First-principles data

Crystal & Symmetry & Method & Result \\
\hline
BiRb₂CsCl₆ & P2₁/c & r2SCAN+rVV10 & electron occupation of the 6p subshell per bismuth atom 1.8; electron occupation of the 3p subshell per chlorine atom 5.6; DOS-weighted average of E − E_VBM over occupied Cl 3p states -1.39 eV \\
Tb3ReB7 & Cmcm & PBEsol with the coupling to phonons & Sommerfeld coefficient 17.55 mJ/(mol K²) \\